Na2N2F (R-3m) by r²SCAN+rVV10 (remark: the magnetic order is undecided) => net moment 0.28 μB/formula unit
Cu3Sn4 (C2/m, monoclinic) by r²SCAN+rVV10 => net moment 0.00 μB/formula unit
MoWSi2O8 (Immm) by DFT-PBEsol => net moment 0.29 μB/formula unit
famatinite-type Cu3AsSe4 by HSEsol => net moment 0.00 μB/formula unit
pyrite-type PtBi2 by r²SCAN+rVV10 => net moment 0.00 μB/formula unit
TiRhCoIn (I-4m2, tetragonal) by HISS => net moment 0.00 μB/formula unit
TcFeAl2 (Fm-3m, cubic) by DFT-r2SCAN => net moment 0.00 μB/formula unit
Mn2GaAl2Si (P4mm, tetragonal) by r²SCAN+rVV10 (remark: another spin order may be lower) => net moment 4.06 μB/formula unit
CdSb (Pbca, orthorhombic) by r²SCAN+rVV10 => net moment 0.00 μB/formula unit
MnRhPo (F-43m, cubic) by DFT-r2SCAN => net moment 4.21 μB/formula unit
Cs2ReO2F4 (C2/m) by DFT-r2SCAN => net moment 1.00 μB/formula unit
V2FeCoPd6Ni6 (I-42m) by PW91 (remark: another spin order may be lower) => net moment 8.28 μB/formula unit
Fe2PtPd2Ni3 (Pmm2) by DFT-PBE (remark: another spin order may be lower) => net moment 9.17 μB/formula unit
EuNiSn3 (I4mm) by MGGAC (remark: another spin order may be lower) => net moment 6.89 μB/formula unit
Hf2CuAl3 (P63/mmc, hexagonal) by DFT-r2SCAN => net moment 1.20 μB/formula unit
Ta8W3Re5S2 (P4mm, tetragonal) by DFT-r2SCAN => net moment 0.00 μB/formula unit
TiRhPt2 (P4/mmm, tetragonal) by DFT-r2SCAN => net moment 0.00 μB/formula unit
AgAuIn6Bi2 (P4mm, tetragonal) by DFT-r2SCAN => net moment 0.00 μB/formula unit
Zr2Cr2Si2C (C2/m) by DFT-r2SCAN => net moment 0.00 μB/formula unit
VNbO4 (P-4m2) by rev-vdW-DF2 (remark: another spin order may be lower) => net moment 1.98 μB/formula unit
Na2Mo3S13 (Cm, monoclinic) by DFT-r2SCAN => net moment 0.00 μB/formula unit
KNa11Al4F24 (R3, rhombohedral) by HSEsol => net moment 0.00 μB/formula unit
BaGa2O4 (I-4) by DFT-r2SCAN => net moment 0.00 μB/formula unit
Ba2Ag2Sn (C2/c, monoclinic) by DFT-r2SCAN => net moment 0.00 μB/formula unit